Calculated properties

Formula, Space group, Case, Functional, Calculated widest gap near the Fermi level [eV], Calculated gap between filled and empty levels [eV]
NaICl₂, P6₃/mmc, "Se_I defect, substitution level 1/8", r²SCAN, 0.870, 0.000